Computed values

[PBEsol+SOC] InCuPtMg (F-43m): unit cell volume (16 atoms) = 256.1 Å³
[DFT-r2SCAN] Ni3HgGeS2 (R-3m): unit cell volume (hexagonal axes, 21 atoms) = 329.5 Å³, volume per atom = 15.69 Å³
[DFT-PBEsol] ordered Sc0.5In0.5N (Pmmn): unit cell volume (8 atoms) = 95.12 Å³
[PET-OMAD-S (machine-learned potential)] face-centered cubic Hf: unit cell volume = 86.55 Å³, number of atoms in the cell = 4
[DFT-PBE] AlScY2O6 (R3): unit cell volume (hexagonal axes) = 354.0 Å³, number of formula units Z = 3
[DFT-r2SCAN] ordered Ag2In0.5Ga0.5O4 (I-4): unit cell volume (28 atoms) = 327.9 Å³
[DFT-r2SCAN] SnGa2La6 (Immm): unit cell volume = 1174 Å³, number of atoms in the cell = 36, volume per atom = 32.61 Å³
[PBE+D3(BJ)] SnCdS3 (R3m): unit cell volume (hexagonal axes, 15 atoms) = 323.7 Å³
[r²SCAN+rVV10] NaMgH3 (Pnma): unit cell volume (20 atoms) = 217.8 Å³
[PET-MAD-S 1.6 (machine-learned potential)] AgSbS2 (R-3m): unit cell volume (hexagonal axes) = 255.8 Å³, number of atoms in the cell = 12
[DFT-PBE] SnPbBa2O6 (P4/mmm): unit cell volume (10 atoms) = 156.4 Å³, volume per atom = 15.64 Å³
[DFT-r2SCAN] CeK3Sb2S8 (P21/c): unit cell volume (56 atoms) = 1720 Å³, volume per atom = 30.71 Å³
[r²SCAN+rVV10] C19H16N2O4 (P1): unit cell volume (41 atoms) = 369.8 Å³, volume per atom = 9.020 Å³
[DFT-HSE06] NiAs-type SnAu: unit cell volume = 92.00 Å³, number of formula units Z = 2
[DFT-PBEsol] Sn3SeTe2 (I4/mmm): unit cell volume (12 atoms) = 354.6 Å³
[DFT-r2SCAN] Co6Nb3Ta4 (R-3m): unit cell volume (hexagonal axes, 39 atoms) = 553.8 Å³, volume per atom = 14.20 Å³
[DFT-PBEsol] PtNiMg4S8 (C2/m): unit cell volume (Z = 2) = 534.3 Å³
[DFT-HSE06] Al2RuW (Cmcm): unit cell volume (16 atoms) = 229.2 Å³, volume per atom = 14.33 Å³
[r²SCAN+rVV10] Se4TeO (C2): unit cell volume = 641.4 Å³, number of formula units Z = 4, volume per atom = 26.72 Å³
[HSEsol+SOC] Al2TlZr (P4/mmm): unit cell volume (4 atoms) = 74.78 Å³, volume per atom = 18.70 Å³
[MACE-MPA-0 (machine-learned potential)] NiLa2Sb (Amm2): unit cell volume (8 atoms) = 223.7 Å³
[MS-PBEl] Ba2SnOS3 (Immm): unit cell volume = 348.4 Å³, number of atoms in the cell = 14
[vdW-DF3-opt1] Mo3Ta5 (P4/mmm): unit cell volume (Z = 1) = 133.5 Å³, volume per atom = 16.69 Å³
[SevenNet-l3i5+D3(BJ) (machine-learned potential)] ZrOHBr (R3m) (remark: doubtful: it relaxed to a cell whose proportions differ from the given one's by over 8%): unit cell volume (hexagonal axes, 12 atoms) = 175.0 Å³, volume per atom = 14.59 Å³
[r²SCAN+rVV10] InHg3Se4Br (P1): unit cell volume = 264.6 Å³, number of formula units Z = 1
[r²SCAN-L] hcp Au: unit cell volume = 36.30 Å³, number of atoms in the cell = 2, volume per atom = 18.15 Å³
[PET-OMat-S (machine-learned potential)] Fe2Cr (Fmmm) (remark: not the ground state): unit cell volume (Z = 4) = 136.6 Å³
[DFT-r2SCAN] Fe13Pr6Ge (I4/mcm): unit cell volume = 1535 Å³, number of formula units Z = 4
[DFT-r2SCAN] CoVTaB5 (Cmcm): unit cell volume (32 atoms) = 266.6 Å³
[r²SCAN+rVV10] ordered Sr0.5Ca0.5IBr (C2/m): unit cell volume (12 atoms) = 470.3 Å³
[DFT-PBE] BeF2 (P6222) (remark: doubtful): unit cell volume (Z = 3) = 113.1 Å³
[r²SCAN+SOC] AlPt (P4/nmm): unit cell volume = 58.92 Å³, number of atoms in the cell = 4